DFT results

r2SCAN run on orthorhombic B1 Co1 Mn1 in Fmmm, orthorhombic finished: conventional cell volume (Z = 8) = 218.6 Å³
PET-OMat-S (machine-learned potential) run on orthorhombic S1 Se1 Si1 in I212121, orthorhombic finished: conventional cell volume (12 atoms) = 306.9 Å³
HSE12s run on monoclinic Co1 Nb5 in P2/m, monoclinic (remark: doubtful: the cell isn't fully relaxed) finished: conventional cell volume = 99.14 Å³, number of formula units Z = 1
r2SCAN run on orthorhombic Au1 Ga2 Sc1 in Cmcm, orthorhombic finished: conventional cell volume = 281.1 Å³, number of atoms in the cell = 16
PET-OMAD-S (machine-learned potential) run on Sr2HfTiO6 in Fm-3m (remark: doubtful: the cells may differ in a second way, such as a distortion that only some of them made, so their differences needn't come from the stated change) finished: conventional cell volume (40 atoms) = 508.6 Å³
r2SCAN run on monoclinic Co1 Mn1 Si2 in P21, monoclinic finished: conventional cell volume = 88.88 Å³, number of atoms in the cell = 8
r2SCAN run on SrZn2Ge2 in P-3m1 finished: conventional cell volume (5 atoms) = 113.4 Å³, volume per atom = 22.69 Å³
r2SCAN run on tetragonal Al5 Ni4 Pt1 in P4/mmm, tetragonal finished: conventional cell volume = 122.8 Å³, number of atoms in the cell = 10
r2SCAN run on monoclinic Fe3 Ni1 in P2/m, monoclinic finished: conventional cell volume = 46.04 Å³, number of atoms in the cell = 4, volume per atom = 11.51 Å³
r²SCAN+U run on monoclinic Ir1 O3 V1 in P21, monoclinic finished: conventional cell volume = 856.0 Å³, number of atoms in the cell = 80
GFN1-xTB (tight binding) run on SnGe5Si10 in P1 finished: conventional cell volume = 371.4 Å³, number of atoms in the cell = 16, volume per atom = 23.21 Å³
MS-B86bl run on tetragonal Mg3 Ni2 Rh1 in P4/mmm, tetragonal finished: conventional cell volume = 86.26 Å³, number of formula units Z = 1
r2SCAN run on tetragonal As16 Ru15 Sr8 in P-4m2, tetragonal finished: conventional cell volume = 786.2 Å³, number of atoms in the cell = 39, volume per atom = 20.16 Å³
PBE run on cubic Hf3 Ni3 Sb4 in I-43d, cubic finished: conventional cell volume (40 atoms) = 749.2 Å³
PBE run on stishovite (SiO2) finished: conventional cell volume (6 atoms) = 48.30 Å³, volume per atom = 8.050 Å³
MACE-MPA-0 (machine-learned potential) run on tetragonal C1 Cr1 Hf4 N4 in I4mm, tetragonal finished: conventional cell volume = 226.7 Å³, number of atoms in the cell = 20
LDA run on trigonal Al1 Ga1 S1 Se1 in P3m1, trigonal finished: conventional cell volume = 89.06 Å³, number of formula units Z = 1
PET-OMat-S (machine-learned potential) run on trigonal As1 Ga4 Sb3 in P3m1, trigonal finished: conventional cell volume (8 atoms) = 228.0 Å³
HSE06 run on tetragonal Al3 W1 in I4/mmm, tetragonal finished: conventional cell volume (8 atoms) = 119.2 Å³
r2SCAN run on tetragonal Au8 Ga1 Zn5 in I-4, tetragonal finished: conventional cell volume (Z = 2) = 478.5 Å³
r2SCAN run on tetragonal Ga5 In8 Sn1 in I-4, tetragonal finished: conventional cell volume (Z = 2) = 679.6 Å³
HSE06 run on Ti2RhPtAg2Al2 in P-4m2 finished: conventional cell volume = 122.8 Å³, number of atoms in the cell = 8
PBEsol run on trigonal Al1 Ga1 In4 N6 in P3m1, trigonal finished: conventional cell volume (Z = 1) = 167.2 Å³
r²SCAN+rVV10 run on monoclinic Cs1 Cu1 Lu1 Se3 in P21/m, monoclinic finished: conventional cell volume = 346.3 Å³, number of formula units Z = 2